ScZn2Ge [P4/mmm] by PBEsol -> wavenumber of the lowest-lying optical phonon at the Brillouin zone centre (negative if imaginary) 113.4 1/cm, phonon-limited basal-plane resistivity at room temperature 8.851 μΩ cm, c-axis ρe-ph at room temperature 11.81 μΩ cm, EPC constant λ 0.272, conduction-electron mean free path at room temperature 13.96 nm
MoCdCsF₆ [Imma] by r²SCAN+U -> mean Bader atomic volume of cesium 42.1 Å³, mean Bader atomic volume of cadmium 14.4 Å³, mean Bader atomic volume of molybdenum 13.0 Å³, mean Bader atomic volume of fluorine 16.5 Å³
ThOHF [R-3m] by r²SCAN+D3(BJ) -> wavenumber of the lowest-lying optical phonon at the Brillouin zone centre (negative if imaginary) 69.02 1/cm
CuBa₂ [Amm2] by r²SCAN -> atomic volume 43.3 A^3/atom
RhFe₅ [Cmmm] by r²SCAN -> magnetization 2.34 T, spin polarization P at the Fermi energy -59 %
Ni₄LaP₃ [P4/mmm] by r²SCAN -> r2SCAN plasma frequency 4.37 eV, r2SCAN resistivity of a square wire of width 8 nm at room temperature 40.4 μΩ cm, electrical resistivity due to phonon scattering at 77 K, calculated with Ziman's formula and the r2SCAN functional 6.91 μΩ cm, r2SCAN Drude scattering time τ at room temperature 6.2 fs, r2SCAN phonon-limited TCR at room temperature 0.364 % per K, maximum-to-minimum directional resistivity ratio 2.21
Ru₂SrP₂ [I4/mmm], dilute Al dopant by r²SCAN (remark: it replaces P) -> enthalpy of solution at saturation 0.56 eV, solute-induced volume change 3.0 Å³ per solute atom
CuRuF5 [Imm2] by r²SCAN (remark: has imaginary modes) -> lowest phonon frequency ω_min (imaginary shown as negative) -126 1/cm
C20H24N4O8 [P-1] by r²SCAN+rVV10 -> atomic volume 8.9 A^3/atom
C₆H₁₆Cl₂GeP₂ [C2/c] by r²SCAN+rVV10 -> average Bader charge of Ge 0.74 e, average Bader charge of C -0.69 e, average Bader charge of P 1.80 e, average Bader charge of H 0.08 e, average Bader charge of Cl -0.72 e
Rh(Se2O5)(SeO4) [Cc] by r²SCAN shifted to the HSE06 gap -> refractive index (589 nm, 28° from c) 1.79, RI at 589 nm (vibration direction 57° from a) 1.92, nb(589 nm) 2.00
SnPd₂Ge [Pmn2₁] by r²SCAN -> heat of formation -0.45 eV/atom